First-principles data

compound, space group, functional, result
Sc4NiPt2Pd, R-3m, MACE-MPA-0 (machine-learned potential), "cell volume V (hexagonal axes, Z = 3) 419.0 Å³"
V4BAsP, P-62m, DFT (PBE), cell volume V (21 atoms) 267.5 Å³